When Ni2Si on SiC (4H) is measured, the Schottky barrier for electrons is 1.5 eV (effective barrier of inhomogeneous contact, area-corrected Richardson plot, I-V-T Richardson plot) and the Schottky barrier for holes is 0.75 eV (Al-implanted p-type, 1e20 cm-3, annealed ohmic contact, thermionic field emission analysis, contact resistivity vs temperature). Pnma Ni2Si(001) on F-43m SiC(110) was studied in r²SCAN+rVV10 with HSE06 band edges (remark: this method failed a lab check: a barrier's change between two metals on one substrate), where its n-SBH equals 0.762 eV and its p-SBH equals 1.46 eV. the cubic SrMg(100)/rock-salt MgO(100) interface was studied in r²SCAN+rVV10 with HSE06 band edges (remark: this method failed a lab check: a barrier's change between two metals on one substrate), where its n-SBH equals 2.46 eV and its p-SBH equals 4.23 eV. the tetragonal Ta2Ni(101)/wurtz-stannite Cu2HgSiS4(010) interface was studied in r²SCAN+rVV10 with HSE06 band edges (remark: this method failed a lab check: a barrier's change between two metals on one substrate), where its n-SBH equals 1.01 eV and its p-SBH equals 0.63 eV. a film of amorphous B2Ca2O5 on monolayer WSe2 was studied in r²SCAN with hybrid band edges (remark: a learned potential made the glass; this method failed its lab check), where its barrier height for electrons going from WSe2 to B2Ca2O5 equals 2.714 eV and its barrier height for holes going from WSe2 to B2Ca2O5 equals 2.768 eV. Bi-for-Ge/Si substitution at the PtSi(110)/Si0.5Ge0.5(111) heterointerface (1.25×10¹⁴ per cm²) was studied in DFT-HSE06 (remark: the Fermi level reaches a band edge; a lone dopant may differ; an idealized interface; the same calculation in r2SCAN failed its lab check), where its electron Schottky barrier height equals 0.79 eV and its Schottky barrier height to p-type material, φ_Bp equals 0.13 eV. CdTe(001) covered by ZrGa was studied in r²SCAN with HSE06 band edges (remark: this method failed its lab check), where its n-SBH equals 0.35 eV and its p-SBH equals 0.89 eV. Within r²SCAN with HSE06 band edges, Yb3Si5 on AlSb(001) (remark: this method failed a lab check: a barrier's change between two contacts on one III–V crystal; this method failed a lab check: a barrier's change between two nitrides or other such compounds on Si or Ge) is found to have an n-SBH of 0.66 eV and a p-SBH of 0.91 eV. Pd(001) bonded to scheelite-structured CaMoO4(001) was studied in r²SCAN+rVV10 with HSE06 band edges, where its n-SBH equals 1.12 eV. Within r²SCAN+rVV10 with HSE06 band edges, Fm-3m Al(100) on I41/a CaWO4(001), fit 2 (remark: this method failed a lab check: a barrier's change between two metals on one substrate) is found to have an n-SBH of 0.552 eV and a p-SBH of 5.03 eV. Within r²SCAN+rVV10 with HSE06 band edges, the bcc Ta(110)/hexagonal BN(0001) interface (remark: this method failed a lab check: a barrier's change between two metals on one substrate) is found to have an n-SBH of 2.37 eV and a p-SBH of 3.14 eV. Within r²SCAN with HSE06 band edges, ZnO(0001) covered by ZrGa2 (remark: this method failed its lab check) is found to have an n-SBH of -0.97 eV and a p-SBH of 3.47 eV. Within r²SCAN+rVV10 with HSE06 band edges, the cubic ScAl3(110)/tetragonal CuInS2(110) interface (remark: this method failed a lab check: a barrier's change between two metals on one substrate) is found to have an n-SBH of 0.01 eV and a p-SBH of 1.17 eV. Within r²SCAN with HSE06 band edges, NbPd3 on GaN(0001) (remark: this method failed its lab check) is found to have an n-SBH of 1.44 eV and a p-SBH of 1.71 eV. AuZn on SiGe(110) was studied in r²SCAN with HSE06 band edges (remark: this method failed its lab check), where its n-SBH equals 0.84 eV and its p-SBH equals 0.20 eV. InAlP2(001) covered by ScPd3 was studied in r²SCAN with HSE06 band edges (remark: this method failed its lab check), where its n-SBH equals 0.72 eV and its p-SBH equals 1.51 eV. Within r²SCAN with hybrid band edges, a film of amorphous Al0.5Hf0.5O1.27N0.32 on GaN (remark: a learned potential made the glass; this method failed a lab check: barrier for electrons) is found to have a barrier height for electrons going from GaN to Al0.5Hf0.5O1.27N0.32 of 1.818 eV.